Within DFT-LDA, rhombohedral Al4CaAs4Se (R3m) is found to have a cell volume V (hexagonal axes) of 725.1 Å³ and a number of formula units Z of 3.